First-principles data

With MACE-MPA-0 (machine-learned potential), we obtain for LiPdSr₂As₂ in Pmmn a G_H of 26.78 GPa, an aggregate Young's modulus Y (VRH) of 67.91 GPa, a maximum zone-centre vibrational frequency of the computational cell of 361.6 cm-1, a total energy with respect to the Amm2-ordered phase of 35.85 meV atom⁻¹, a ν_VRH of 0.268 and a polycrystalline P-wave velocity of 4.074 km s⁻¹. With PET-OMat-S+D3(BJ) (machine-learned potential), we obtain for Hg₂Cd₅STe₆ in Cm a G_H of 12.74 GPa, an aggregate Young's modulus Y (VRH) of 34.64 GPa, a ν_VRH of 0.359, a polycrystalline P-wave velocity of 3.040 km s⁻¹, a S-wave velocity of the polycrystalline material of 1.425 km s⁻¹ and a Debye characteristic temperature from elastic data of 148.5 K.